Calculations on CuAlS2 (P-4m2) with r²SCAN yield a unit-cell volume (4 atoms) of 73.28 Å³ and a volume per atom of 18.32 Å³.
With r²SCAN, we obtain for IrNi5Cu2Al8 (#65) a unit-cell volume (Z = 2) of 392.4 Å³.
Calculations on SnGe2SiO8 (P2/m) with HSE yield a unit-cell volume (12 atoms) of 114.4 Å³.
Calculations on Hf3BN2 (#71) with GGA-PBEsol yield a unit-cell volume (Z = 2) of 145.2 Å³.
With r²SCAN, we obtain for Ba2ZnGa3 (#8) a unit-cell volume of 309.8 Å³ and a number of atoms in the cell of 12.
Calculations on YZrFe8B2 (#191) with r²SCAN yield a unit-cell volume (Z = 1) of 152.4 Å³.
Calculations on zircon-type LuVO4 with BEEF-vdW yield a unit-cell volume of 319.4 Å³ and a number of atoms in the cell of 24.
Calculations on CuCr3TeS4 (Pna21) with r²SCAN yield a unit-cell volume of 658.4 Å³ and a number of atoms in the cell of 36.
With GGA-PBEsol, we obtain for Nd2BiO2 (#139) a unit-cell volume (10 atoms) of 210.3 Å³ and a volume per atom of 21.03 Å³.
Calculations on PbZn3TeSe3 (#6) with r2SCAN+SOC yield a unit-cell volume (Z = 1) of 215.9 Å³.
Calculations on Nb6AlIn2C3 (#8) with GGA-PBEsol yield a unit-cell volume (Z = 2) of 362.1 Å³ and a volume per atom of 15.09 Å³.
Calculations on ordered LaGa0.5Al2.5 (#38) with r²SCAN yield a unit-cell volume of 356.6 Å³ and a number of atoms in the cell of 16.